DFT results

We ran PBEsol on PbSrPt2O6 (P-6m2) and found that its conventional cell volume is 140.0 Å³, its number of formula units Z is 1 and its volume per atom is 14.00 Å³.
When TlLuO3 (P63cm) is calculated with HSE06, the conventional cell volume (Z = 6) is 430.5 Å³ and the volume per atom is 14.35 Å³.
We ran PBE on VCoSi (F-43m) and found that its conventional cell volume is 158.9 Å³ and its number of formula units Z is 4.
We ran PET-MAD-S 1.6 (machine-learned potential) on Cd2ZnSb2 (P3m1) and found that its conventional cell volume is 128.9 Å³ and its number of formula units Z is 1.
When CsPbI3 (R-3) is calculated with r²SCAN+rVV10, the conventional cell volume (hexagonal axes) is 1496 Å³ and the number of formula units Z is 6.
We ran PET-OMat-S (machine-learned potential) on WSi5C6 (C222) and found that its conventional cell volume (24 atoms) is 264.1 Å³.
We ran r2SCAN on MgPd5As (P4/mmm) and found that its conventional cell volume is 110.2 Å³ and its number of atoms in the cell is 7.
We ran r2SCAN on Sc2Mg2CuAuZn2 (P-4m2) and found that its conventional cell volume (Z = 1) is 138.3 Å³.
When CdI2-type germanium diiodide (P-3m1) is calculated with r2SCAN, the conventional cell volume (Z = 1) is 113.3 Å³.
When mercurous chloride (I4/mmm) is calculated with r²SCAN+D3, the conventional cell volume is 217.7 Å³ and the number of atoms in the cell is 8.
We ran HSE06 on MoFeIr2 (P4/mmm) and found that its conventional cell volume is 53.18 Å³ and its number of formula units Z is 1.
When Ta3InB3 (Imma) is calculated with r2SCAN, the conventional cell volume (28 atoms) is 369.9 Å³.